Within r2SCAN, Cr₂Pd₄Au₃ (space group C2/m) is found to have an incompressibility of 157 GPa.
Within r2SCAN, YCuAu (space group Cmcm) is found to have an incompressibility of 92 GPa.
Within r2SCAN, Zr₈Pd₃Zn (space group P4/mmm) is found to have an incompressibility of 122 GPa.
Zr₃In (space group Pm-3n) was studied in r2SCAN, where its incompressibility equals 101 GPa.
Ca₄Cu₃Ga (space group Amm2) was studied in PBEsol, where its incompressibility equals 40 GPa.
Sr₃Zn₈ (space group Immm) was studied in r2SCAN, where its incompressibility equals 46 GPa.
Within r2SCAN, FeGeSi₃₀ (space group P1) is found to have an incompressibility of 96 GPa.
Within r2SCAN, Y8C5 (space group C2/m) is found to have an incompressibility of 78 GPa.
K₅TlBi₄S₁₀ (space group R-3m) was studied in r²SCAN+rVV10, where its incompressibility equals 45 GPa.
TbCd3 (space group P63/mmc) was studied in r2SCAN, where its incompressibility equals 64 GPa.
Within r2SCAN, Cu₃Ge (space group Pm-3m) is found to have an incompressibility of 144 GPa.
Within r²SCAN+rVV10, La₄PNSe₂ (space group P2/m) is found to have an incompressibility of 85 GPa.
Within r2SCAN, Mg₂YAg (space group F-43m) is found to have an incompressibility of 55 GPa.
Within r2SCAN, CaSc₅ (space group Cm) is found to have an incompressibility of 46 GPa.
Tb₄CoAg (space group F-43m) was studied in r2SCAN, where its incompressibility equals 62 GPa.
Pt2AuZn (space group P4/mmm) was studied in r2SCAN, where its incompressibility equals 201 GPa.